* Hf2S (space group P63/mmc): r2SCAN meta-GGA ratio of the two largest principal plasma energies (smaller/larger) 0.98, flat-surface solar absorptance 53 %, visible light transmission (VLT) at 10 nm film thickness 25 %, plasmonic FOM (−Re ε/Im ε) at 633 nm 0.00, optical reflectivity at a wavelength of 633 nm 51 %, polarised reflectance contrast ΔR at 633 nm 14 points
* MoIr2 (space group Immm): r2SCAN meta-GGA ratio of the two largest principal plasma energies (smaller/larger) 0.76, flat-surface solar absorptance 29 %, visible light transmission (VLT) at 10 nm film thickness 11 %, plasmonic FOM (−Re ε/Im ε) at 532 nm 0.098, optical reflectivity at a wavelength of 532 nm 64 %, polarised reflectance contrast ΔR at 532 nm 3 points
* Ba3Ag8 (space group P-6m2): r2SCAN meta-GGA ratio of the two largest principal plasma energies (smaller/larger) 1, flat-surface solar absorptance 38 %, plasmonic FOM (−Re ε/Im ε) at 1064 nm 0.87, optical reflectivity at a wavelength of 1064 nm 71 %, polarised reflectance contrast ΔR at 1064 nm 24 points
* LuCu6In6 (space group Immm): r2SCAN meta-GGA ratio of the two largest principal plasma energies (smaller/larger) 0.89, flat-surface solar absorptance 33 %, visible light transmission (VLT) at 10 nm film thickness 14 %, plasmonic FOM (−Re ε/Im ε) at 633 nm 0.00, optical reflectivity at a wavelength of 633 nm 59 %, polarised reflectance contrast ΔR at 633 nm 1 points
* Sc2CoGe2 (space group C2/m): r2SCAN meta-GGA ratio of the two largest principal plasma energies (smaller/larger) 0.89, flat-surface solar absorptance 50 %, visible light transmission (VLT) at 10 nm film thickness 28 %, plasmonic FOM (−Re ε/Im ε) at 633 nm 0.00, optical reflectivity at a wavelength of 633 nm 46 %, polarised reflectance contrast ΔR at 633 nm 1 points
* CuNi3O6 (space group R3): r2SCAN meta-GGA (remark: only rough, in a semimetal) ratio of the two largest principal plasma energies (smaller/larger) 0.93
* Pd2InTe (space group P21/c): r2SCAN meta-GGA ratio of the two largest principal plasma energies (smaller/larger) 0.64, flat-surface solar absorptance 44 %, visible light transmission (VLT) at 10 nm film thickness 27 %, plasmonic FOM (−Re ε/Im ε) at 633 nm 0.00, optical reflectivity at a wavelength of 633 nm 54 %, polarised reflectance contrast ΔR at 633 nm 15 points